Crystal & Symmetry & System & Method & Surface energy [J/m2] \\
\hline
AsOCl & P212121 & (001) surface & r²SCAN+D4 & 0.12 \\